Simulation summary

With r2SCAN+D3(BJ), we obtain for rhombohedral niobium sulfide (NbS2) (No. 166) (-1% uniaxial strain parallel to [11-20]) a density of states within about 0.2 eV of the Fermi level of 0.597 states/eV per atom, a mean Fermi velocity of 4.456 10⁵ m/s, an energy relative to the unstrained cell of 0.852 meV/atom and a uniaxial stress, positive in tension of -1.423 GPa.